First-principles data

B3LYP run on Ni1 S5 Ta2 [Cmcm] (remark: it relaxed far from the starting structure) finished: unit-cell volume = 1155 Å³, number of atoms in the cell = 32, volume per atom = 36.09 Å³
MACE-MPA-0 (machine-learned potential) run on Mo2 Nb1 Ru3 [P-6m2] finished: unit-cell volume = 91.36 Å³, number of atoms in the cell = 6
HSE run on B1 Bi1 Cd2 F4 [I-42d] finished: unit-cell volume (Z = 4) = 839.4 Å³, volume per atom = 26.23 Å³
HISS+SOC run on Hf1 Nb1 Rh6 [P4/mmm] finished: unit-cell volume = 115.3 Å³, number of atoms in the cell = 8
GGA-PBEsol run on Li3AlGa2O6 [C2/m] finished: unit-cell volume (24 atoms) = 206.3 Å³
r²SCAN run on Ag1 Cu1 Ga2 [Pmm2] finished: unit-cell volume (4 atoms) = 61.33 Å³
MACE-MPA-0 (machine-learned potential) run on HgMgTe2 [P63mc] finished: unit-cell volume = 286.8 Å³, number of formula units Z = 2
r2SCAN+rVV10 run on N1 Ta1 Zr1 [P4/nmm] finished: unit-cell volume = 86.16 Å³, number of formula units Z = 2